First-principles data

formula & functional & interfacial energy σ [J m⁻²] \\
\hline
4H-SiC (000$\bar{1}$) with a palladium antimonide overlayer & r2SCAN meta-GGA & 1.35 \\
gallium arsenide (110) with a Pt$_2$Ge overlayer & r2SCAN meta-GGA & 0.553 \\
silicon (110) with a MgRh overlayer & r2SCAN meta-GGA & -0.80 \\
zinc sulfide (001) with a niobium digermanide overlayer & r2SCAN meta-GGA & 1.04 \\